Calculated properties

[WC] Cd2SiO4 (I4/mmm): cell volume V = 147.6 Å³, number of formula units Z = 2
[AM05] L21 GeMnRh2: unit-cell volume = 212.8 Å³, number of formula units Z = 4
[r²SCAN] In2Mg2Te5 (No. 164): conventional cell volume (Z = 1) = 298.9 Å³
[r2SCAN+rVV10] CdPbS4Si (No. 40): unit cell volume = 655.2 Å³, number of atoms in the cell = 28, volume per atom = 23.40 Å³
[PET-OMat-S (machine-learned potential)] Cd2STe (No. 115): cell volume = 123.9 Å³, number of formula units Z = 1
[r2SCAN+rVV10] Cu3VO6 (P-1): volume of the unit cell = 232.0 Å³, number of formula units Z = 2
[r²SCAN] InZr3 (No. 194): volume of the conventional unit cell (8 atoms) = 179.6 Å³
[r²SCAN] SnGe (P-3m1): volume of the unit cell (4 atoms) = 116.1 Å³